First-principles data

[DFT (r2SCAN)] Mn4ZnGaC2 (No. 187) (remark: doubtful): cell volume V = 90.28 Å³, number of atoms in the cell = 8
[DFT (r2SCAN)] Zr2AgAl2 (No. 127): cell volume V = 191.0 Å³, number of atoms in the cell = 10, volume per atom = 19.10 Å³
[DFT (r2SCAN)] Sr2MgGa3 (No. 8): cell volume V (Z = 2) = 302.9 Å³, volume per atom = 25.24 Å³
[DFT-LDA] ordered CrSe0.5Te0.5 (No. 99): cell volume V (4 atoms) = 76.61 Å³
[r²SCAN+rVV10] In3Te4I (No. 8): cell volume V (Z = 2) = 594.2 Å³
[r²SCAN+U] Rb2Mn(SO4)2·6H2O (No. 14): cell volume V = 697.5 Å³, number of atoms in the cell = 62
[DFT (r2SCAN)] V6CO2 (No. 162): cell volume V = 95.45 Å³, number of atoms in the cell = 9
[DFT (r2SCAN)] PtNi2CuAl6 (P3m1): cell volume V = 144.6 Å³, number of formula units Z = 1